{"formula": "orthorhombic C3H9Cl3MnN2O2", "sg": "Pca21, no. 29", "xc": "r2SCAN+U+rVV10", "net magnetic moment [μB/formula unit]": 0.00}
{"formula": "rhombohedral YNb4N5", "sg": "R-3m, no. 166", "xc": "DFT-PBE", "magnetic moment per formula unit [μB]": 0.00}